Calculated properties

Crystal & Symmetry & Case & Functional & Remark & Result & measured \\
\hline
LiHfPd₆ & P4/mmm, no. 123 & - & r²SCAN & - & wavelength of the dip in R(λ) 690 nm; reflectance at the dip minimum 47 % & - \\
NaTlReCl6 & P-31c & - & r²SCAN+rVV10 & - & chlorine 3p band centre (filled states only, valence band top at zero) -2.85 eV & - \\
Pd₂Ge in contact with GaSb(100) & - & - & r²SCAN with HSE06 band edges & this method failed a lab check: a barrier's change between two contacts on one III–V crystal; this method failed a lab check: a barrier's change between two nitrides or other such compounds on Si or Ge & n-type Schottky barrier 0.412 eV; p-type Schottky barrier 0.125 eV & - \\
La3Pd4 & R-3 & (10-11) surface, ending in Pd over Pd and La & r²SCAN & - & vacuum work function 3.06 eV & - \\
YAu₂Ga₃ & C2/m, no. 12 & - & r²SCAN & - & K0 96 GPa & - \\
MgBeTe2 & I-42d & - & r²SCAN+rVV10 shifted to the HSE06 gap & - & zero-frequency electronic refractive index 2.45; electronic dielectric constant 5.99; real refractive index (589 nm) 2.59; static electronic birefringence 0.019; double refraction for 589 nm light 0.022; Abbe number 14 & - \\
MoSi2N4 on GaGeTe & - & - & r²SCAN+rVV10 & - & interface binding energy 16.6 meV Å⁻²; d_interlayer 3.57 Å; potential step due to the interface dipole -0.121 eV & - \\
Ga3O4F & P-3 & - & r²SCAN+rVV10 & - & formation energy from the elements -2.24 eV atom⁻¹ & - \\
ordered Mg₀.₂Zn₀.₈O & I4̄m2, no. 119 & - & HSE06 & - & K0 141 GPa & - \\
Ti₂Mn₄Al₃C₃ & C2/c, no. 15 & - & r²SCAN & - & atomic volume 11.9 Å³/atom & - \\
ruthenium(101̄0) surface & P6₃/mmc, no. 194 & top layer Ru, then 2 Ru & r²SCAN & - & vacuum work function 4.82 eV & Ru (hcp, P63/mmc): work function 5.14 eV (single crystal, (10-10) face) \\
KTeO3F & P21/c & - & r²SCAN+rVV10 & - & crystallographic density Dx 3.80 g/cm^3; energy relative to the most stable decomposition products -4 meV/atom; cohesive energy per atom 3.83 eV atom⁻¹ & - \\
URhGeO & P4/nmm, no. 129 & - & r²SCAN & - & magnetisation μ0M 0.45 T; spin polarization P at the Fermi energy 69 % & - \\
HfNb8B12 & Immm & - & r²SCAN & metallic, and in good metals electrons carry most of the heat & bulk modulus divided by modulus of rigidity 1.27; longitudinal sound velocity 8.51 km/s; transverse speed of sound 5.27 km/s; Debye velocity 5.82 km/s; characteristic Debye temperature Θ 789 K; κph,min 2.2 W/(m K) & - \\
Ca₄NiO₆ & R3̄c, no. 167 & - & r²SCAN+U & - & bulk modulus divided by modulus of rigidity 1.73; longitudinal sound velocity 7.47 km/s; transverse speed of sound 4.27 km/s; Debye velocity 4.74 km/s; characteristic Debye temperature Θ 616 K; κph,min 1.7 W/(m K) & - \\
B20 MnSi & P213 & (001) surface, 8.9 Å film & r²SCAN & - & N(E) within ~0.2 eV of EF 0.566 states/eV per atom; spin polarization near the Fermi level 9.37 %; max. atomic spin moment ms 3.208 Bohr magnetons & - \\